Calculated properties

| compound | symmetry | case | theory | electron work function [eV] | experiment |
|---|---|---|---|---|---|
| orthorhombic Ba3SnO (1 0 1) | Imma | terminated by Ba over Ba2O2 | r²SCAN+rVV10 | 2.6 | - |
| tetragonal ZrS (1 0 0) | P4/nmm | film thickness 12.5 Å | GGA-PBEsol | 3.3 | - |
| theta-TaN (10-11) | - | terminated by N over Ta | r²SCAN | 3.6 | TaN (phase not stated): work function = 4.3 eV (film, approximate, gate metal) |
| full-Heusler Co2FeAl (3 3 1) | - | - | r²SCAN | 4.5 | - |